We ran r2SCAN on YScGa2 (Amm2) and found that its calculated energy band gap is 0.00 eV.
When Y3MgC (Pm-3m) is calculated with r2SCAN, the calculated energy band gap is 0.00 eV.
When NaHgS (C2/m) (on the lattice of NaHgSe) is calculated with HSE06 (remark: doubtful: it relaxed to a cell whose proportions differ from the given one's by over 8%), the calculated energy band gap is 2.83 eV.
We ran HSE06 on Mg3Nb2O8 (C2/m) (uniaxial strain ∥ [001]: -3%) and found that its calculated energy band gap is 6.13 eV.
When Tl2TiBrCl5 (I4mm) is calculated with r2SCAN+rVV10, the calculated energy band gap is 1.94 eV.
We ran vdW-DF3-opt2 on plumbous oxide (PbO) (P2_13) and found that its calculated energy band gap is 2.04 eV. In experiments on PbO (litharge (α, tetragonal), P4/nmm), the band gap is 1.9 eV.
When LiPuIr (P4/nmm) is calculated with r2SCAN, the calculated energy band gap is 0.00 eV.
We ran PBEsol on a (110) slab of Co2ZnSi (≈11-Å-thick layer, indices in the ordered crystal's lattice basis) and found that its calculated energy band gap is 0.00 eV.
When SrPbH2O2ClBr (P3m1) (uniaxial strain ∥ [11-20]: +1.6%) is calculated with B1WC, the calculated energy band gap is 4.07 eV.
When Cr2O(PO4) (C2/c) is calculated with HSE06, the calculated energy band gap is 2.59 eV.
When VNiSi (Pnma) (+0.75% shear strain between [001] and [100]) is calculated with r2SCAN, the calculated energy band gap is 0.00 eV.
When CuMnO2 (P-1) (-2% uniaxial strain along [100]) is calculated with vdW-DF2, the calculated energy band gap is 0.77 eV.